Calculated properties

compound & space group & system & theory & result \\
\hline
InPdTi2 & P21/m, no. 11 & - & r²SCAN & energy above the convex hull 0.0 meV/atom; cohesive energy 4.41 eV/atom; total DOS at the Fermi energy 0.54 per eV per atom; bare Sommerfeld coefficient 5.08 mJ/(mol K²); volumetric mass density 7.59 g/cm3 \\
Fe4V & P42/m, no. 84 & - & r²SCAN & energy above the convex hull 6 meV/atom; cohesive energy 4.76 eV/atom; total DOS at the Fermi energy 0.37 per eV per atom; bare Sommerfeld coefficient 4.40 mJ/(mol K²); volumetric mass density 7.65 g/cm3 \\
SnPdCa & P4/nmm, no. 129 & lattice fixed to that of CaNiSn & PBEsol+DMFT & electronic heat capacity coefficient 4.134 mJ/(mol K²) \\
Ir3ZrY2 & P-3m1, no. 164 & - & r²SCAN & energy above the convex hull 65 meV/atom; cohesive energy 6.74 eV/atom; total DOS at the Fermi energy 0.56 per eV per atom; bare Sommerfeld coefficient 7.92 mJ/(mol K²); volumetric mass density 12.15 g/cm3; formation energy E_f calculated with spin–orbit coupling (SOC) -0.834 eV/atom \\